{"formula": "zinc molybdenum oxide ZnMo3O7", "sg": "R3", "xc": "r2SCANh", "unit cell volume (hexagonal axes) [Å³]": 368.9, "number of atoms in the cell": 33, "volume per atom [Å³]": 11.18}
{"formula": "lanthanum scandium indium oxide La2ScInO6", "sg": "R-3", "xc": "HSE06", "cell volume V (hexagonal axes, 30 atoms) [Å³]": 408.3}
{"formula": "potassium yttrium antimonide K9Y4Sb7", "sg": "R3m", "xc": "r²SCAN", "unit cell volume (hexagonal axes, 60 atoms) [Å³]": 2597}
{"formula": "potassium iridium sulfide KIrS2", "sg": "P-3m1", "xc": "HSE06", "unit cell volume [Å³]": 80.91, "number of formula units Z": 1}
{"formula": "BiCdTeI3", "sg": "P3m1", "xc": "r²SCAN", "unit cell volume (6 atoms) [Å³]": 237.5, "volume per atom [Å³]": 39.58}
{"formula": "sodium lithium aluminum fluoride NaLi2AlF6", "sg": "P42/n", "xc": "r2SCAN+rVV10", "unit cell volume (40 atoms) [Å³]": 381.6}
{"formula": "barium tantalum oxide Ba3TaO6", "sg": "C2/m", "xc": "LDA", "cell volume V [Å³]": 332.3, "number of formula units Z": 2}
{"formula": "AtBr3", "sg": "Cmc21", "xc": "rev-vdW-DF2", "unit cell volume [Å³]": 583.4, "number of atoms in the cell": 16}
{"formula": "Pb6Hg2S3Se5", "sg": "Pm", "xc": "PET-OMAD-S (machine-learned potential)", "conventional cell volume [Å³]": 433.0, "number of formula units Z": 1}
{"formula": "silver niobium selenide AgNbSe3", "sg": "Cmcm", "xc": "HSEsol", "unit cell volume [Å³]": 412.5, "number of formula units Z": 4}
{"formula": "indium chromium oxide In2CrO6", "sg": "I-42m", "xc": "GGA-PBEsol", "volume of the conventional unit cell [Å³]": 220.3, "number of atoms in the cell": 18, "volume per atom [Å³]": 12.24}
{"formula": "KGeNbO5", "sg": "P-1", "xc": "r²SCAN", "unit-cell volume (Z = 4) [Å³]": 433.6, "volume per atom [Å³]": 13.55}
{"formula": "GaAlAsSb", "sg": "P3m1", "xc": "GGA-PBE", "cell volume [Å³]": 214.7, "number of formula units Z": 2}
{"formula": "Ba-Zn-Pb compound BaZnPb2", "sg": "I4/mmm", "xc": "r²SCAN", "cell volume V (Z = 4) [Å³]": 481.1}
{"formula": "CdSeO3", "sg": "Pnma", "xc": "r2SCAN+rVV10", "unit cell volume [Å³]": 267.6, "number of formula units Z": 4, "volume per atom [Å³]": 13.38}
{"formula": "TeCl4", "sg": "C2/c", "xc": "optB86b-vdW", "unit cell volume (Z = 16) [Å³]": 2347, "volume per atom [Å³]": 29.34}
{"formula": "Co-In-Sn compound Co3InSn2", "sg": "P6/mmm", "xc": "GGA-PBEsol", "unit-cell volume (Z = 1) [Å³]": 99.00}
{"formula": "Ga2AlPBi2", "sg": "Imm2", "xc": "PET-OMAD-S (machine-learned potential)", "cell volume (12 atoms) [Å³]": 328.4}
{"formula": "La-Pd compound LaPd5", "sg": "P6/mmm", "xc": "GGA-PBEsol", "unit cell volume (Z = 1) [Å³]": 107.6, "volume per atom [Å³]": 17.93}
{"formula": "Magnéli phase Ti6O11", "sg": "P-1", "xc": "r2SCAN+U", "unit cell volume (Z = 2) [Å³]": 361.8}
{"formula": "lithium copper manganese oxide Li3Cu3Mn2O10", "sg": "C2/m", "xc": "r2SCAN+U", "unit cell volume (36 atoms) [Å³]": 343.8}
{"formula": "strontium aluminum vanadium oxide Sr2AlVO6", "sg": "Fm-3m", "xc": "HSE06", "unit cell volume [Å³]": 435.1, "number of formula units Z": 4}
{"formula": "B20 CoGe", "sg": "P213", "xc": "PW91", "cell volume V (Z = 4) [Å³]": 99.13, "volume per atom [Å³]": 12.39}
{"formula": "KBaGe3Te", "sg": "Cmcm", "xc": "r2SCAN+rVV10", "unit cell volume (24 atoms) [Å³]": 759.1}